First-principles data

According to r2SCAN meta-GGA, Bi(SO3)F in P21/m has a low-frequency dielectric constant of 17.1.

According to r2SCAN meta-GGA, Ta2NiSi2 in C2/m has a mean ε2 over 800–2500 nm (interband only, no Drude term) of 39.